We ran r2SCAN with HSE06 band edges on a Li-for-Ca substitution in scheelite WCaO$_4$ and found that its zero-phonon line for electron capture in charge state 0 is 4.69 eV, its structural relaxation energy after a defect of charge 0 captures an electron is 1.13 eV, its average phonon energy ⟨ħω⟩ for electron trapping at a defect of charge 0 is 64 meV, its lower bound on the electron–phonon coupling strength (Huang–Rhys S) for electron capture at defect charge 0 is 17.6, its classical activation energy for non-radiative electron capture by a centre of charge 0 is 2.80 eV and its vertical emission energy for radiative electron capture by the 0 state is 3.56 eV.
When a Cl-for-O substitution in SbO$_5$As (space group P2$_1$2$_1$2$_1$) (site 4a at 0.05 0.5 0.97) is calculated with r2SCAN with HSE06 band edges, the E$_{ZPL}$ (hole capture, initial charge -1) is 2.56 eV, the Franck-Condon shift d$_{FC}$ for capture of a hole by a center of charge -1 is 0.93 eV, the average phonon energy ⟨ħω⟩ for hole trapping at a defect of charge -1 is 62 meV, the lower bound on the Huang–Rhys factor S for hole capture in charge state -1 is 14.9, the crossing-point barrier for nonradiative multiphonon hole capture by the center in charge state -1 is 0.71 eV and the luminescence peak if a centre of charge -1 captures a hole radiatively is 1.63 eV.